Computed values

Crystal  Space group  Method  Result
RbHgP  P63/mmc, hexagonal  HSEsol  net magnetic moment 0.00 μB/atom
KSbO2  C2/c, monoclinic  HSE06 hybrid DFT  calculated least direct gap 2.91 eV
Ag3Hf2F14  C2/m  DFT (PBE)  largest atomic moment 0.55 μB; magnetisation 0.00 T; lead of parallel spins over the best other order -16 meV per magnetic atom
CaPrPdZn3  R3m, rhombohedral  a learned potential, at 300 K with vibrations, on a structure that the potential relaxed and DFT didn't  volume at 300 K with vibrations by a learned potential 20.00 Å³ per atom